crystal  space group  system  functional  result
ZrTeSe4  P2/m  evaluated at temperature T = 300 K  r2SCAN+rVV10  median group velocity of heat-carrying phonons along the direction of highest thermal conductivity 2.1 km s⁻¹; median τph (heat carriers, highest-κ direction) 12 ps
Mn5O9F  P1  evaluated at temperature T = 600 K  r2SCAN+U+rVV10  κ-weighted median phonon group velocity for transport along the least conductive direction 1.7 km s⁻¹; median lifetime of heat-carrying phonons along the direction of lowest thermal conductivity 15 ps
BiMgIrO6  P-31c  at 300 K  DFT-r2SCAN  κ-weighted median phonon group velocity for transport along the least conductive direction 1.3 km s⁻¹; median lifetime of heat-carrying phonons along the direction of lowest thermal conductivity 11 ps
Sr2CuGaO3S  P4/nmm  evaluated at temperature T = 300 K  DFT-r2SCAN  median group velocity of heat-carrying phonons along the direction of highest thermal conductivity 2.0 km s⁻¹; median τph (heat carriers, highest-κ direction) 2.3 ps
SrBiO2Cl  Cmcm  evaluated at temperature T = 600 K  DFT-r2SCAN  κ-weighted median phonon group velocity for transport along the least conductive direction 1.5 km s⁻¹; median lifetime of heat-carrying phonons along the direction of lowest thermal conductivity 5.5 ps
Ga2Te3  Imm2  at 300 K  r2SCAN+rVV10  κ-weighted median phonon group velocity for transport along the least conductive direction 1.0 km s⁻¹; median lifetime of heat-carrying phonons along the direction of lowest thermal conductivity 25 ps
Mg4P6ON12  I-43m  at 600 K  DFT-r2SCAN  median speed of heat-carrying phonons 4.9 km s⁻¹
4H-PbI2  P63mc  at 300 K  r2SCAN+rVV10  κ-weighted median phonon group velocity for transport along the least conductive direction 0.76 km s⁻¹; median lifetime of heat-carrying phonons along the direction of lowest thermal conductivity 15 ps